First-principles data

According to r²SCAN+D4, Ge2As2SeCl4 in Imm2 has a density of 3.30 g/cm³.